1. TiRu4Al3 (space group I4/mmm), (100) facet, outermost layer TiRu4Al3, subsurface TiRu4Al3: r2SCAN meta-GGA surface energy 2.53 J/m2
2. LiRuCl6 (space group R-3): DFT (PBEsol) (remark: not the ground state) bulk modulus 17 GPa